Calculated properties

CaScGa (space group I4/mmm); GGA-PBE; unit-cell volume (12 atoms) 316.3 Å³
Ba2TaMoO6 (space group Fm-3m); r²SCAN; unit-cell volume 551.6 Å³; number of atoms in the cell 40; volume per atom 13.79 Å³
Y3SeP2 (space group Immm, #71); r²SCAN; unit-cell volume (Z = 2) 278.4 Å³; volume per atom 23.20 Å³
VSnS4 (space group C2/m, #12); PBE+D3(BJ); unit-cell volume (Z = 2) 234.1 Å³
Ag3Al3(PO4)4 (space group P-1, #2); r²SCAN; unit-cell volume (Z = 3) 882.2 Å³
tetradymite (Bi2Te2S) (space group R-3m, #166); r2SCAN+D3(BJ); unit-cell volume (hexagonal axes, Z = 3) 476.9 Å³
AuS (space group C2/m); r2SCAN+D3(BJ); unit-cell volume (8 atoms) 173.1 Å³
La2Zn2AsSbO2 (space group P4mm, #99); r²SCAN; unit-cell volume 161.9 Å³; number of formula units Z 1
Mn2O3 (space group Ibca); r²SCAN; unit-cell volume 830.4 Å³; number of formula units Z 16
In2Al2PBi3 (space group P3m1, #156); rev-vdW-DF2; unit-cell volume (8 atoms) 259.2 Å³
spinel Mn ferrite (space group Fd-3m, #227); AM05; unit-cell volume (56 atoms) 575.7 Å³; volume per atom 10.28 Å³
Ca2MgSi2O7 (space group P-421m); MS2; unit-cell volume (Z = 2) 305.0 Å³
Ge3C (space group R-3m); r²SCAN; unit-cell volume (hexagonal axes, 24 atoms) 414.8 Å³
TiC (space group P63mc); CHGNet 0.3.0 (machine-learned potential); unit-cell volume 96.06 Å³; number of atoms in the cell 8; volume per atom 12.01 Å³
Mg5ZnO6 (space group P4/mmm, #123); GGA-PBEsol; unit-cell volume 112.9 Å³; number of atoms in the cell 12
A15 triniobium aluminide; MS2; unit-cell volume (8 atoms) 137.8 Å³
Pb3Zr2TiO9 (space group Pm); GGA-PBEsol; unit-cell volume (15 atoms) 207.9 Å³
CdZnSeTe (space group R3m, #160); GGA-PBEsol; unit-cell volume (hexagonal axes) 334.3 Å³; number of formula units Z 3; volume per atom 27.86 Å³
ScAl5C4O (space group R3m, #160); r2SCAN+rVV10; unit-cell volume (hexagonal axes, 33 atoms) 380.5 Å³
BePtSe3 (space group P3m1, #156); r2SCAN+rVV10; unit-cell volume 1576 Å³; number of atoms in the cell 80
MgFeO3 (space group R3); r²SCAN; unit-cell volume (hexagonal axes, 30 atoms) 293.1 Å³
Zr5CSb3 (space group P63/mcm, #193); r²SCAN; unit-cell volume (18 atoms) 359.3 Å³
Ti7Sn16GeO32 (space group I222); r2SCANh; unit-cell volume (Z = 2) 1702 Å³
Sr2AuSb (space group Fm-3m, #225); AM05; unit-cell volume 474.7 Å³; number of formula units Z 4